First-principles data

Compound; Space group; Functional; Result
Ag₂Cr₂O₇; C2/m, no. 12; DFT (r2SCAN); "vib. free energy (50 K) 65 meV atom⁻¹; vib. free energy (100 K) 61 meV atom⁻¹; vib. free energy (200 K) 45 meV atom⁻¹; vib. free energy (298 K) 21 meV atom⁻¹; vib. free energy (600 K) -88 meV atom⁻¹; vib. free energy (1000 K) -287 meV atom⁻¹"
BaSrMnTe3; Cmcm; r²SCAN+rVV10 and PBEsol+U; "wavenumber ν̃ of the most intense IR line 122 cm-1; IIR of the strongest band 163 km/mol; total intensity of the IR-active modes 794 km/mol; frequency of the highest polar LO mode 203 cm-1"